Hf15NbGe16 (hafnium niobium germanide) (space group Cm, monoclinic) was studied in a learned potential, quasi-harmonic to first order, at constant pressure, without any electrons' part, on a structure that the potential relaxed and DFT didn't, where its heat capacity at constant pressure at 300 K by a learned potential equals 765 J/(mol K).